Simulation summary

La8IrPt5 (#82), neutral Ir-on-Pt antisite (IrPt) (site 2 of 2), 28-atom cell | vdW-DF-C09 | electronic DOS in a window of about ±0.4 eV centered on the Fermi energy: 0.838 states/eV per atom
CaCuO2 (#65) | BEEF-vdW | electronic DOS in a window of about ±0.4 eV centered on the Fermi energy: 0.335 states/eV per atom
Fe3Ni3Sb2As (#174) | HSE06 hybrid DFT (remark: not the ground state) | electronic DOS in a window of about ±0.4 eV centered on the Fermi energy: 0.296 states/eV per atom | spin polarization P close to the Fermi level: 0.42 % | largest atomic spin magnetic moment: 3.182 μB
Sc5P4O (I4), V substituting for Sc (13-fold site), 1 in 15 | PBEsol+SOC | electronic DOS in a window of about ±0.4 eV centered on the Fermi energy: 0.273 states/eV per atom | total magnetic moment per cell: 2.255 μB | largest atomic spin magnetic moment: 1.827 μB | largest single-atom μ_orb (magnitude): 0.023 μB